compound, symmetry, system, functional, d_max from Ni to its first coordination shell [angstrom], mean transverse normal strain [%]
Co10NiPtAl4, Imm2, -1.5% [100] uniaxial strain, PBEsol, 2.558, 0.515